Computed values

formula  case  functional  remark  result
Fddd TiGe2(010) on R-3m KLaS2(0001)  -  r2SCAN+rVV10 with HSE06 band edges  this method failed a lab check: a barrier's change between two metals on one substrate  n-type Schottky barrier 3.08 eV; p-type Schottky barrier 0.37 eV
fcc Pd(100)/anti-Ruddlesden-Popper Ca4P2O(001) Schottky contact  -  r2SCAN+rVV10 with HSE06 band edges  this method failed a lab check: a barrier's change between two metals on one substrate  n-type Schottky barrier 0.748 eV; p-type Schottky barrier 1.29 eV
P6/mmm NbAu2(10-10) on C2221 Y3TaO7(110)  -  r2SCAN+rVV10 with HSE06 band edges  this method failed a lab check: a barrier's change between two metals on one substrate  n-type Schottky barrier 0.78 eV; p-type Schottky barrier 4.29 eV
V/InAs(001) Schottky contact  -  r2SCAN with HSE06 band edges  this method failed a lab check: a barrier's change between two contacts on one III–V crystal; this method failed a lab check: a barrier's change between two nitrides or other such compounds on Si or Ge  n-type Schottky barrier -0.376 eV; p-type Schottky barrier 0.625 eV
tetragonal Pd4Se(001)/α-Bi2Ti4O11(100) Schottky contact  -  r2SCAN+rVV10 with HSE06 band edges  this method failed a lab check: a barrier's change between two metals on one substrate  n-type Schottky barrier 0.812 eV; p-type Schottky barrier 2.75 eV
fcc Rh(100)/orthorhombic Ba2PdF6(100) Schottky contact  -  r2SCAN+rVV10 with HSE06 band edges  this method failed a lab check: a barrier's change between two metals on one substrate  n-type Schottky barrier 0.970 eV; p-type Schottky barrier 3.05 eV
P63/mmc Re(0001) on R-3m AgScO2(0001)  -  r2SCAN+rVV10 with HSE06 band edges  this method failed a lab check: a barrier's change between two metals on one substrate  n-type Schottky barrier 2.92 eV; p-type Schottky barrier 0.604 eV
cubic SrMg(110)/trigonal GeO2(10-11) Schottky contact  -  r2SCAN+rVV10 with HSE06 band edges  this method failed a lab check: a barrier's change between two metals on one substrate  n-type Schottky barrier 0.18 eV; p-type Schottky barrier 5.25 eV
rock-salt TbAs(100)/rhombohedral NaYS2(10-14) Schottky contact  -  r2SCAN+rVV10 with HSE06 band edges  this method failed a lab check: a barrier's change between two metals on one substrate; 4f levels left out  n-type Schottky barrier 0.796 eV; p-type Schottky barrier 2.39 eV
C15 YRh2(100)/orthorhombic Ca3VN3(100) Schottky contact  -  r2SCAN+rVV10 with HSE06 band edges  this method failed a lab check: a barrier's change between two metals on one substrate  n-type Schottky barrier 0.659 eV; p-type Schottky barrier 1.25 eV
orthorhombic TiGe2(010)/trigonal AlPO4(0001) Schottky contact  -  r2SCAN+rVV10 with HSE06 band edges  this method failed a lab check: a barrier's change between two metals on one substrate  n-type Schottky barrier 3.47 eV; p-type Schottky barrier 4.37 eV
TiPdGe on Cd2SeTe(001)  -  r2SCAN with HSE06 band edges  this method failed its lab check  n-type Schottky barrier 0.00 eV; p-type Schottky barrier 1.10 eV
YIr/GaAs(110) Schottky contact  -  r2SCAN with HSE06 band edges  this method failed its lab check  n-type Schottky barrier 0.48 eV; p-type Schottky barrier 0.74 eV
substitutional Ga on the Ge/Si site at the NiSi0.5Ge0.5(10-1)/Si0.5Ge0.5(111) interface  1.88×10¹⁴ cm⁻²  r2SCAN meta-GGA  an idealized interface; this method failed its lab check  n-type Schottky barrier height 0.47 eV; ΦBp 0.13 eV
Fe/CdS(0001) Schottky contact  -  r2SCAN with HSE06 band edges  this method failed a lab check: a barrier's change between two contacts on one III–V crystal; this method failed a lab check: a barrier's change between two nitrides or other such compounds on Si or Ge  n-type Schottky barrier 0.18 eV; p-type Schottky barrier 1.99 eV
HfGeO4(001)–Ni(111) interface  -  r2SCAN+rVV10 with HSE06 band edges  -  n-type Schottky barrier 2.25 eV